Formula	Method	Result
film of ε-GaSe (0001) on CaF2 (111)	r²SCAN+rVV10	work of separation (WoS) 0.32 J m-2; smallest cross-interface atomic separation 3.34 Å; interface dipole -0.27 eV
P21/c Ba2Bi2O5(100) on Pmc21 AlGaN2(110) [wurtzite (10-10)]	r²SCAN+rVV10	work of separation (WoS) 1.26 J m-2; smallest cross-interface atomic separation 1.77 Å; interface dipole -1.26 eV
P-6m2 MoP(10-10) on R32 Ni3S2(10-11)	r²SCAN+rVV10	work of separation (WoS) 1.61 J m-2; smallest cross-interface atomic separation 2.13 Å; interfacial contact potential 0.71 eV
film of Hf3Ge2 (100) on Cu3Au (110)	r²SCAN+rVV10	work of separation (WoS) 3.28 J m-2; smallest cross-interface atomic separation 2.55 Å; interfacial contact potential -1.37 eV